DFT results

Gd3Zn6Ga2 (space group I4mm) was studied in PBE+U, where its conventional cell volume (Z = 4) equals 856.7 Å³.
tetragonal lithium mercury thallium telluride LiHg2TlTe4 (space group I-42m) was studied in DFT-LDA, where its volume of the unit cell (16 atoms) equals 520.4 Å³ and its volume per atom equals 32.53 Å³.
trigonal SrZnIO6 (space group P312) was studied in r²SCAN, where its volume of the conventional unit cell (9 atoms) equals 125.7 Å³.
trigonal cesium lithium cobalt fluoride Cs2LiCoF6 (space group P-3m1) was studied in r2SCAN+U, where its unit cell volume equals 164.5 Å³, its number of atoms in the cell equals 10 and its volume per atom equals 16.45 Å³.
Within r²SCAN, trigonal GePb2Te3 (space group P-3m1) is found to have a unit cell volume of 192.1 Å³ and a number of atoms in the cell of 6.
Within DFT-LDA, orthorhombic scandium triiodide (ScI3) (space group Cmcm) (remark: doubtful: it relaxed to a cell whose proportions differ from the given one's by over 8%) is found to have a unit-cell volume (Z = 4) of 533.6 Å³.
Within r2SCAN+rVV10, monoclinic zirconium titanium telluride Zr2TiTe4 (space group C2/m) is found to have a cell volume V (Z = 2) of 369.2 Å³.
Within r²SCAN, cubic intermetallic Mn2FeAl (space group F-43m) is found to have a cell volume of 213.9 Å³ and a number of atoms in the cell of 16.
Within r2SCAN+rVV10, monoclinic ruthenium tungsten oxide RuWO6 (space group P2/m) is found to have a volume of the unit cell (16 atoms) of 191.4 Å³.
trigonal magnesium cadmium mercury telluride MgCd2HgTe4 (space group P3m1) was studied in DFT-LDA, where its conventional cell volume equals 261.2 Å³ and its number of formula units Z equals 1.
Within r2SCAN+rVV10, L12 TiPd3 is found to have a volume of the conventional unit cell of 58.64 Å³ and a number of atoms in the cell of 4.
hexagonal rhenium nitride Re3N (space group P-6m2) was studied in PET-OMAD-S (machine-learned potential), where its unit cell volume equals 48.36 Å³ and its number of formula units Z equals 1.
Within r2SCAN+rVV10, monoclinic LaSeS (space group P2_1/c) is found to have a unit cell volume (Z = 4) of 291.2 Å³.
monoclinic ordered Mg0.5Zn0.5SiP2 (space group P2_1) was studied in r2SCAN+rVV10, where its conventional cell volume (16 atoms) equals 317.0 Å³.
La3TiSb5 (space group P63/mcm) was studied in r2SCAN+rVV10, where its volume of the unit cell equals 497.5 Å³ and its number of formula units Z equals 2.
Pb4S2SeTe (space group I-42m) was studied in MACE-MPA-0 (machine-learned potential), where its cell volume V equals 642.9 Å³ and its number of formula units Z equals 2.
Within r²SCAN, cubic intermetallic MgInGa (space group F-43m) is found to have a conventional cell volume of 270.8 Å³, a number of formula units Z of 4 and a volume per atom of 22.57 Å³.
trigonal Ga2Al4N3P3 (space group P3m1) was studied in r2SCAN+SOC, where its unit cell volume (Z = 1) equals 181.7 Å³.
A15 Mo3Pt (space group Pm-3n) was studied in DFT-LDA, where its unit cell volume equals 120.3 Å³ and its number of atoms in the cell equals 8.
Within PET-OMat-S (machine-learned potential), γ-ferrous orthosilicate (space group Fd-3m) is found to have a unit cell volume (Z = 8) of 576.6 Å³.
GdCuO2 (space group R-3m) was studied in r2SCAN+U, where its unit-cell volume (hexagonal axes, Z = 3) equals 192.6 Å³.
hexagonal magnesium cobalt arsenide MgCo6As4 (space group P-6m2) was studied in GGA-PBEsol, where its unit-cell volume (11 atoms) equals 137.4 Å³ and its volume per atom equals 12.49 Å³.
rhombohedral Zn5S3Te2 (space group R3m) was studied in GGA-PBEsol, where its cell volume (hexagonal axes) equals 675.2 Å³, its number of formula units Z equals 3 and its volume per atom equals 22.51 Å³.
rhombohedral Ga3B2As4Sb (space group R3m) was studied in PBEsol+D3(BJ)-ATM, where its unit cell volume (hexagonal axes) equals 580.3 Å³ and its number of atoms in the cell equals 30.